First-principles data

r²SCAN+rVV10 run on VMo₂WTe₈ [Pmm2] finished: volume of the conventional unit cell (12 atoms) = 308.1 Å³
PBEsol run on V₂CSi [R3̄m] finished: volume of the conventional unit cell (hexagonal axes, 12 atoms) = 135.0 Å³, volume per atom = 11.25 Å³
HSE06 run on Rb₂HgTe₂O₆ [C2/m] finished: volume of the conventional unit cell (22 atoms) = 447.9 Å³
PET-OMat-S (machine-learned potential) run on Si₄CGe₃ [Amm2] finished: volume of the conventional unit cell (Z = 2) = 297.1 Å³, volume per atom = 18.57 Å³
r2SCAN run on ZrHfO₄ [P2₁] finished: volume of the conventional unit cell (12 atoms) = 140.0 Å³, volume per atom = 11.67 Å³
SevenNet-0 (machine-learned potential) run on Nb₄N [Pm3̄m] finished: volume of the conventional unit cell = 81.70 Å³, number of formula units Z = 1
HSE06 run on RbK2LaBr6 [R3] finished: volume of the conventional unit cell (hexagonal axes, Z = 3) = 1281 Å³, volume per atom = 42.71 Å³
r²SCAN+rVV10 run on IrBiTe [P2₁/c] finished: volume of the conventional unit cell = 291.6 Å³, number of formula units Z = 4
r²SCAN+D4 run on Cs₂Mg₂PBi [P4mm] finished: volume of the conventional unit cell (6 atoms) = 199.5 Å³, volume per atom = 33.25 Å³
r2SCAN run on YCo4Ga8 [I4/mmm] finished: volume of the conventional unit cell (26 atoms) = 369.2 Å³
r²SCAN+rVV10 run on Ge₅Se₄S [C2/m] finished: volume of the conventional unit cell = 427.6 Å³, number of formula units Z = 2
PBE+D3 run on CuAu-ordered Ga2AsSb [P-4m2] finished: volume of the conventional unit cell = 106.1 Å³, number of formula units Z = 1
PBE+D3(BJ) run on GaBNAs [P6̄m2] finished: volume of the conventional unit cell (Z = 1) = 68.76 Å³
PBEsol run on InPt₂La₂ [P4/mbm] finished: volume of the conventional unit cell = 238.6 Å³, number of atoms in the cell = 10
HSEsol run on Sn₆Zn₃Sr₂ [Cmcm] finished: volume of the conventional unit cell (Z = 4) = 1104 Å³
HSE06 run on Na2Li3SbO5 [Cm] finished: volume of the conventional unit cell (Z = 2) = 246.3 Å³
LDA run on PdNi2InSb [P3m1] finished: volume of the conventional unit cell = 78.40 Å³, number of atoms in the cell = 5
r2SCAN run on CuY₂Te₄ [Fd3̄m] finished: volume of the conventional unit cell = 1805 Å³, number of atoms in the cell = 56
optB88-vdW run on Cu₂NaKTe₂ [P3̄m1] finished: volume of the conventional unit cell = 155.4 Å³, number of formula units Z = 1, volume per atom = 25.90 Å³
PBEsol run on MoTi₄ZrN₆ [P3m1] finished: volume of the conventional unit cell = 117.4 Å³, number of atoms in the cell = 12
Stillinger-Weber (force field) run on Zn₄Te₃Se [P4̄3m] finished: volume of the conventional unit cell = 215.1 Å³, number of atoms in the cell = 8
r2SCAN run on GaGeO₃ [P3̄1m] finished: volume of the conventional unit cell (10 atoms) = 125.1 Å³
r2SCAN run on AlIn₂ScN₄ [R3̄m] finished: volume of the conventional unit cell (hexagonal axes) = 270.8 Å³, number of formula units Z = 3
r2SCAN run on NbTa₂O₃ [P4/mmm] finished: volume of the conventional unit cell (6 atoms) = 74.70 Å³
PBEsol run on WHfO₄ [P4/mmm] finished: volume of the conventional unit cell = 60.63 Å³, number of atoms in the cell = 6
r2SCAN run on SnGeSi₂ [I4̄2d] finished: volume of the conventional unit cell = 385.6 Å³, number of formula units Z = 4
PBE run on Al₂ScN₃ [Cmc2₁] finished: volume of the conventional unit cell (24 atoms) = 281.9 Å³
r2SCAN run on GeSb₂Te₄ [Pnma] finished: volume of the conventional unit cell (Z = 4) = 928.2 Å³, volume per atom = 33.15 Å³
r2SCAN run on ZnCdSi₂O₆ [P3m1] finished: volume of the conventional unit cell (10 atoms) = 102.6 Å³
PBE run on LiNiAlSi [F-43m] finished: volume of the conventional unit cell = 193.0 Å³, number of atoms in the cell = 16
EAM (force field) run on Ag₃Au [P6₃/mmc] finished: volume of the conventional unit cell (8 atoms) = 135.5 Å³
MACE-MPA-0+D3(BJ) (machine-learned potential) run on Na2ZnGeO4 [C2/m] finished: volume of the conventional unit cell (16 atoms) = 169.0 Å³, volume per atom = 10.57 Å³